r²SCAN run on YNbFe4 (F-43m) finished: magnetic moment = 7.17 μB per formula unit